DFT results

BaAlSiH (space group P3m1) / r2SCAN / α_e: 0.416 / electron polaron binding energy: 18 meV / Fröhlich polaron coupling constant for holes: 0.503 / hole polaron stabilization energy: 23 meV / average longitudinal optical (LO) phonon energy: 46 meV